First-principles data

Sc2CdSe4 (Fd-3m, cubic) / DFT (r2SCAN) / total magnetic moment 0.00 μB per formula unit
SnSc2Te5 (C2/m, monoclinic) / r2SCAN+rVV10 / total magnetic moment 0.00 μB per formula unit
Al9Sr5 (R-3m, rhombohedral) / DFT (r2SCAN) / magnetic moment 0.00 μB per formula unit
TlNpCl5 (C2/c) / r2SCAN+rVV10 / total magnetic moment 0.00 μB per formula unit